Simulation summary

According to r²SCAN+rVV10, BeIn2At4 in Fddd has a cell volume V (Z = 8) of 2384 Å³.

At the r²SCAN level, ordered In0.8Ga0.2As in I-4, tetragonal shows a unit-cell volume (20 atoms) of 545.0 Å³.

At the SevenNet-l3i5 (machine-learned potential) level, Ce3Sn in Pm-3m, cubic shows a unit cell volume (Z = 1) of 110.7 Å³.

At the PBE level, LuFe3B2 in P6/mmm, hexagonal shows a cell volume (Z = 1) of 66.00 Å³ and a volume per atom of 11.00 Å³.

According to r²SCAN+rVV10, MgZn3S4 in P-43m, cubic has a cell volume V of 160.7 Å³ and a number of formula units Z of 1.

According to PBEsol, HfZrTaN3 in C2 has a unit cell volume of 134.1 Å³ and a number of formula units Z of 2.

At the r²SCAN level, YMnSi in Pnma, orthorhombic shows a conventional cell volume (12 atoms) of 230.6 Å³ and a volume per atom of 19.22 Å³.

At the r²SCAN+rVV10 level, LiAlTe2 in I-42d, tetragonal shows a unit cell volume (Z = 4) of 476.2 Å³ and a volume per atom of 29.76 Å³.

At the r²SCAN level, SrCoSc2S6 in C2/m, monoclinic shows a volume of the conventional unit cell of 1710 Å³ and a number of atoms in the cell of 80.

According to r²SCAN+U, Ti2VO4 in C2/m, monoclinic has a unit cell volume of 156.5 Å³ and a number of formula units Z of 2.

According to HSEsol, Ga4GeSe4 in Pa-3, cubic has a volume of the conventional unit cell of 1653 Å³ and a number of formula units Z of 8.

According to vdW-DF3-opt1, CsAg2ScP2O8 in P-3m1, trigonal has a unit cell volume (Z = 1) of 189.4 Å³ and a volume per atom of 13.53 Å³.

At the r²SCAN level, BaAl2ZrO6 in P2_1/c, monoclinic shows a unit cell volume (Z = 2) of 273.3 Å³ and a volume per atom of 13.66 Å³.

At the r²SCAN level, Cu3AsSeS3 in Ama2, orthorhombic shows a unit cell volume (32 atoms) of 604.9 Å³.

According to r²SCAN, Zr2Mn3Ni in R-3m, rhombohedral has a cell volume (hexagonal axes) of 287.6 Å³, a number of formula units Z of 3 and a volume per atom of 15.98 Å³.

At the vdW-DF2 level, hexagonal K3Sb shows a unit-cell volume (8 atoms) of 353.8 Å³.

At the r²SCAN level, Cu2HgSnSe2Te2 in Fmm2, orthorhombic shows a unit cell volume (32 atoms) of 878.2 Å³.

According to GFN1-xTB (tight binding), Al5NPAs3 in Imm2, orthorhombic has a unit cell volume of 384.5 Å³, a number of atoms in the cell of 20 and a volume per atom of 19.23 Å³.

According to PET-OMat-S (machine-learned potential), Lu3AsSe3 in R3m, rhombohedral has a volume of the unit cell (hexagonal axes, Z = 3) of 505.6 Å³.

At the r²SCAN+D3(BJ) level, As3PS6 in P21 shows a unit cell volume of 467.7 Å³, a number of atoms in the cell of 20 and a volume per atom of 23.39 Å³.

At the PBE level, InGaAl2O6 in Cm, monoclinic shows a unit-cell volume of 231.7 Å³ and a number of formula units Z of 2.

According to rVV10, Cu2Te in C2/m, monoclinic has a volume of the conventional unit cell of 235.1 Å³ and a number of atoms in the cell of 12.

According to MACE-MPA-0 (machine-learned potential), AgBi3Te4 in I4/mmm, tetragonal has a volume of the conventional unit cell of 523.7 Å³ and a number of atoms in the cell of 16.

At the PBEsol level, Sn5S2Se2Te in C2/m, monoclinic shows a unit cell volume of 525.5 Å³ and a number of formula units Z of 2.

According to r²SCAN, Hf2Ti in P6_3/mmc, hexagonal has a volume of the unit cell of 246.2 Å³ and a number of formula units Z of 4.

At the r²SCAN+rVV10 level, K2NpPuS4 in P2/m, monoclinic shows a cell volume of 215.2 Å³ and a number of atoms in the cell of 8.

According to r²SCAN, ordered Mg0.75Zn0.25S in I-42m, tetragonal has a volume of the conventional unit cell of 350.2 Å³, a number of atoms in the cell of 16 and a volume per atom of 21.89 Å³.

According to PBEsol, SrBaAs in I4/mmm has a conventional cell volume (12 atoms) of 400.5 Å³.

According to PBEsol, Cs2PuCl6 in P-3m1, trigonal has a unit cell volume (Z = 1) of 283.6 Å³ and a volume per atom of 31.51 Å³.

At the HSE06 level, Li2CuPS4 in Aem2, orthorhombic shows a volume of the unit cell of 600.2 Å³, a number of atoms in the cell of 32 and a volume per atom of 18.76 Å³.

According to PBEsol, FeCoIn in I4mm, tetragonal has a volume of the conventional unit cell of 82.77 Å³, a number of formula units Z of 2 and a volume per atom of 13.79 Å³.

At the Stillinger-Weber (force field) level, ordered Cd0.5Hg0.5Te in P-4m2, tetragonal shows a conventional cell volume of 135.4 Å³ and a number of atoms in the cell of 4.